With hybrid DFT (HSE06), we obtain for PdPt2Se6 (space group P-31m) a theoretical E$_{gap}$ with SO coupling of 0.00 eV.

Calculations on Cs4LaAc3Se8 (space group R-3m) with r2SCAN+rVV10 yield a theoretical E$_{gap}$ with SO coupling of 2.47 eV.

With DFT (r2SCAN), we obtain for OsY$_{3}$ (space group Pnma) a theoretical E$_{gap}$ with SO coupling of 0.00 eV.

Calculations on H$_{6}$Pu$_{2}$Tc (space group Fm$\bar{3}$m) with DFT (r2SCAN) yield a theoretical E$_{gap}$ with SO coupling of 0.00 eV.

With hybrid DFT (HSE06), we obtain for a random solid solution of MgSi$_{0.75}$Ge$_{0.25}$P$_{2}$ (space group I$\bar{4}$2d) a theoretical E$_{gap}$ with SO coupling of 2.01 eV and a theoretical band gap bowing parameter of 0.08 eV.

With DFT (r2SCAN), we obtain for CoFeHfIn (space group F$\bar{4}$3m) a theoretical E$_{gap}$ with SO coupling of 0.00 eV.

Calculations on Ir$_{2}$MgSi (space group P4/mmm) with DFT (r2SCAN) yield a theoretical E$_{gap}$ with SO coupling of 0.00 eV.

With DFT (r2SCAN), we obtain for La$_{5}$PtZn$_{2}$ (space group Pbam) a theoretical E$_{gap}$ with SO coupling of 0.00 eV.

Calculations on Sc2RhAu6 (space group C2/m) with DFT (r2SCAN) yield a theoretical E$_{gap}$ with SO coupling of 0.00 eV.

With DFT (r2SCAN), we obtain for Ba$_{2}$Ga$_{3}$Pt$_{4}$Sb (space group P$\bar{4}$m2) a theoretical E$_{gap}$ with SO coupling of 0.00 eV.

With hybrid DFT (HSE06), we obtain for Cl$_{12}$LuRb$_{4}$Sb (space group P4/mmm) a theoretical E$_{gap}$ with SO coupling of 2.30 eV.

Calculations on CuLi$_{7}$O$_{16}$Si$_{4}$Sr$_{4}$ (space group P$\bar{4}$) with hybrid DFT (HSE06) yield a theoretical E$_{gap}$ with SO coupling of 4.24 eV.